Fe4ZrHf (space group P-6m2) was studied in PBE (remark: another spin order may be lower), where its total spin moment equals 5.56 μB per formula unit. Within r²SCAN, AlTh2 (space group I4/mcm) is found to have a total spin moment of 0.00 μB per formula unit. Within r²SCAN, ZnNi14Ti (space group P4/mmm) is found to have a total spin moment of 7.66 μB per formula unit. SnTiSrBaO6 (space group F-43m) was studied in PBE0, where its total spin moment equals 0.00 μB per formula unit. Zn3F7 (space group Pmmm) was studied in r²SCAN+rVV10, where its total spin moment equals 0.00 μB per formula unit. Within BEEF-vdW, VPdGa (space group P-62m) (remark: another spin order may be lower) is found to have a total spin moment of 0.53 μB per formula unit. Co4Fe3Si (space group Im-3m) was studied in r²SCAN, where its total spin moment equals 15.61 μB per formula unit. SnNaN (space group P6_3mc) was studied in HSE06+D3, where its total spin moment equals 0.00 μB per formula unit.